First-principles data

Mn3TiO6 (space group P1) was studied in HSE06, where its theoretical energy band gap equals 1.40 eV. Interstitial Ga in La3GaO6 (space group Cmc21) was studied in HSE06 (remark: further charges may be stable), where its trap level E_t − E_v (3+/+) equals 3.08 eV and its trap depth E_c − E_t (3+/+) equals 2.40 eV. Within r2SCAN, Ag2CoCr2S6 (space group C2/m) (at 600 K) is found to have a median free path ℓ of the phonons that carry heat of 10 nm, a median group velocity v_g of the heat carriers of 2.7 km/s and a median lifetime of heat-carrying phonons of 3.2 ps. KFe4HC13O13 (space group Cc) was studied in r²SCAN+rVV10, where its C 2p electron count per atom (filled states) equals 2.2, its VBM-referenced center of mass of the occupied C 2p partial DOS equals -6.27 eV, its O 2p electron count per atom (filled states) equals 4.4 and its VBM-referenced center of mass of the occupied O 2p partial DOS equals -6.54 eV. Within PBEsol+DMFT, IrRu (space group I41/amd) is found to have a largest lasting magnetic moment of any d shell in the paramagnetic regime of 0.094 μ_B, a largest instantaneous d-electron local moment of 1.570 μ_B and a quasiparticle mass enhancement of 1.113. Ru2TaIn (space group P4/mmm) was studied in r2SCAN (remark: metallic, and in good metals electrons carry most of the heat), where its Pugh's ductility index (B/G) equals 2.16, its compressional wave velocity equals 5.28 km/s, its shear-wave speed c_s equals 2.83 km/s, its v_m equals 3.16 km/s, its T_Debye equals 372 K and its minimum lattice thermal conductivity κ_min equals 0.95 W m-1 K-1. Within r2SCAN, Pd3PtSi2 (space group Pmc21) is found to have an unscreened plasma frequency of 3.91 eV, a r.m.s. Fermi speed of 6.94 ×10⁵ m/s, a figure of merit ρ_0λ of 23.2 ×10⁻¹⁶ Ω m², a smallest principal plasma frequency of 3.30 eV, a max. plasma freq. of 4.27 eV and a product of bulk resistivity and mean free path (ρ_0λ) along the optimal axis of 19.2 ×10⁻¹⁶ Ω m². Within r2SCAN, Na2Al2Si3O10·3H2O (space group Cc) is found to have an energy separation ΔE to the next valence band of 0.00 eV. Within HSE06+D3, BeS (space group P-3m1) ((0001) biaxial strain, ε = -2%) is found to have a minimum optical phonon frequency ω_min at the Γ point (imaginary modes negative) of 174.6 cm^-1. Within r²SCAN+U, NiMn2O6 (space group P-31m) is found to have a mean onsite force constant of the nickel atoms of 177 N/m, a mean onsite force constant of the manganese atoms of 326 N/m and a mean onsite force constant of the oxygen atoms of 212 N/m. Within PBEsol, Sc2PSe (space group P4/mmm) is found to have a minimum optical phonon frequency ω_min at the Γ point (imaginary modes negative) of 113.5 cm^-1, an e-ph resistivity at 300 K (I ∥ ab) of 17.23 μΩ-cm, a phonon-limited electrical resistivity ρ_c at 300 K of 16.44 μΩ-cm, a λ_e-ph of 0.297 and an electron mean free path at 300 K of 8.612 nm. SrBiO2(NO3) (space group Cmcm) was studied in r2SCAN, where its shear modulus G equals 16 GPa and its E-modulus equals 42 GPa.